Computed values

When K2AgCl2F2 in Cmce is calculated with r²SCAN, the V_zz(K) is -0.87 ×10²¹ V/m², the electric field gradient asymmetry η at the potassium nucleus is 0.28, the size of the K NMR quadrupolar coupling C_Q is 1.27 MHz, the highest zero-field quadrupole resonance frequency of the K nuclei is 0.643 MHz, the V_zz(Ag) is -9.21 ×10²¹ V/m² and the electric field gradient asymmetry η at the silver nucleus is 0.23. We ran r2SCAN+rVV10 on Hg3Tl6Se2S in C2/m and found that its V_zz(Se) is -12.6 ×10²¹ V/m², its electric field gradient asymmetry η at the selenium nucleus is 0.07, its V_zz(S) is -5.72 ×10²¹ V/m², its electric field gradient asymmetry η at the sulfur nucleus is 0.11, its size of the S NMR quadrupolar coupling C_Q is 9.60 MHz and its highest zero-field quadrupole resonance frequency of the S nuclei is 4.81 MHz. We ran r²SCAN on CaLa2Pd2 in P4/mbm and found that its V_zz(Ca) is 1.00 ×10²¹ V/m², its electric field gradient asymmetry η at the calcium nucleus is 0.00, its size of the Ca NMR quadrupolar coupling C_Q is 0.984 MHz, its highest zero-field quadrupole resonance frequency of the Ca nuclei is 0.211 MHz, its V_zz(La) is 6.31 ×10²¹ V/m² and its electric field gradient asymmetry η at the lanthanum nucleus is 0.61. When C6H12N2S2 in P2_1/c is calculated with r2SCAN+rVV10, the V_zz(N) is -9.37 ×10²¹ V/m², the electric field gradient asymmetry η at the nitrogen nucleus is 0.33, the size of the N NMR quadrupolar coupling C_Q is 4.63 MHz, the highest zero-field quadrupole resonance frequency of the N nuclei is 3.85 MHz, the V_zz(S) is -25.0 ×10²¹ V/m² and the electric field gradient asymmetry η at the sulfur nucleus is 0.63. We ran r²SCAN on Sc3FePd2 in P4/mmm and found that its V_zz(Fe) is 0.69 ×10²¹ V/m², its electric field gradient asymmetry η at the iron nucleus is 0.00, its V_zz(Pd) is -3.02 ×10²¹ V/m², its electric field gradient asymmetry η at the palladium nucleus is 0.00, its size of the Pd NMR quadrupolar coupling C_Q is 48.2 MHz and its highest zero-field quadrupole resonance frequency of the Pd nuclei is 14.4 MHz. We ran r²SCAN on Mg2In3Sn4 in C2/m and found that its V_zz(Mg) is -1.56 ×10²¹ V/m², its electric field gradient asymmetry η at the magnesium nucleus is 0.56, its size of the Mg NMR quadrupolar coupling C_Q is 7.51 MHz and its highest zero-field quadrupole resonance frequency of the Mg nuclei is 2.13 MHz. We ran r²SCAN on Nb3WMo in C2/m and found that its V_zz(W) is 3.48 ×10²¹ V/m², its electric field gradient asymmetry η at the tungsten nucleus is 0.30, its V_zz(Mo) is 2.29 ×10²¹ V/m², its electric field gradient asymmetry η at the molybdenum nucleus is 0.69, its size of the Mo NMR quadrupolar coupling C_Q is 1.22 MHz and its highest zero-field quadrupole resonance frequency of the Mo nuclei is 0.339 MHz. We ran r²SCAN on Ag7Sb in Fm-3m and found that its V_zz(Sb) is 0.00 ×10²¹ V/m². When NbW4Mo5 in P4/mmm is calculated with r²SCAN, the V_zz(Nb) is 1.38 ×10²¹ V/m², the electric field gradient asymmetry η at the niobium nucleus is 0.00, the size of the Nb NMR quadrupolar coupling C_Q is 10.7 MHz and the highest zero-field quadrupole resonance frequency of the Nb nuclei is 1.78 MHz. We ran r²SCAN on La3Rh4Ga2Si2 in Immm and found that its V_zz(Ga) is 4.27 ×10²¹ V/m², its electric field gradient asymmetry η at the gallium nucleus is 0.60, its size of the Ga NMR quadrupolar coupling C_Q is 17.6 MHz, its highest zero-field quadrupole resonance frequency of the Ga nuclei is 9.33 MHz, its V_zz(Si) is -2.21 ×10²¹ V/m² and its electric field gradient asymmetry η at the silicon nucleus is 0.16. When Ca2Rh3CuAs4 in P-4m2 is calculated with r²SCAN, the V_zz(Ca) is -0.51 ×10²¹ V/m², the electric field gradient asymmetry η at the calcium nucleus is 0.63, the size of the Ca NMR quadrupolar coupling C_Q is 0.504 MHz, the highest zero-field quadrupole resonance frequency of the Ca nuclei is 0.103 MHz, the V_zz(Cu) is 1.02 ×10²¹ V/m² and the electric field gradient asymmetry η at the copper nucleus is 0.00. We ran r2SCAN+rVV10 on C17H13ClCuN2O6 in P-1 and found that its V_zz(Cu) is -7.55 ×10²¹ V/m², its electric field gradient asymmetry η at the copper nucleus is 0.26, its size of the Cu NMR quadrupolar coupling C_Q is 40.2 MHz, its highest zero-field quadrupole resonance frequency of the Cu nuclei is 20.3 MHz, its V_zz(Cl) is 0.61 ×10²¹ V/m² and its electric field gradient asymmetry η at the chlorine nucleus is 0.89. We ran r2SCAN+rVV10 on Ba4SbAs2 in I-42d and found that its V_zz(Ba) is -6.60 ×10²¹ V/m², its electric field gradient asymmetry η at the barium nucleus is 0.49, its size of the Ba NMR quadrupolar coupling C_Q is 37.7 MHz, its highest zero-field quadrupole resonance frequency of the Ba nuclei is 19.6 MHz, its V_zz(Sb) is 1.50 ×10²¹ V/m² and its electric field gradient asymmetry η at the antimony nucleus is 0.00. When FeIrPt2 in Cmmm is calculated with r²SCAN, the V_zz(Fe) is -3.25 ×10²¹ V/m². We ran r²SCAN on MnRh14Cu in P4/mmm and found that its V_zz(Mn) is -0.51 ×10²¹ V/m², its electric field gradient asymmetry η at the manganese nucleus is 0.00, its size of the Mn NMR quadrupolar coupling C_Q is 4.04 MHz, its highest zero-field quadrupole resonance frequency of the Mn nuclei is 1.21 MHz, its V_zz(Cu) is 1.08 ×10²¹ V/m² and its electric field gradient asymmetry η at the copper nucleus is 0.00. When ThCr2Si2-type LaIr2Si2 is calculated with r²SCAN, the V_zz(La) is -7.16 ×10²¹ V/m², the electric field gradient asymmetry η at the lanthanum nucleus is 0.00, the size of the La NMR quadrupolar coupling C_Q is 35.7 MHz, the highest zero-field quadrupole resonance frequency of the La nuclei is 7.64 MHz, the V_zz(Si) is 1.78 ×10²¹ V/m² and the electric field gradient asymmetry η at the silicon nucleus is 0.00.